## Mg7CdZn2S6Se4 [P1]
PET-OMat-S (machine-learned potential) results
cell volume V (20 atoms): 483.5 Å³

## PtNi3Ge4 [Pm]
PBE results
cell volume V (8 atoms): 116.2 Å³
volume per atom: 14.53 Å³

## BaRh4Ge2Sb [P4/mmm]
r2SCAN results
cell volume V (8 atoms): 157.8 Å³

## CsRbBi2S4 [C2]
AM05 results
cell volume V: 568.7 Å³
number of formula units Z: 2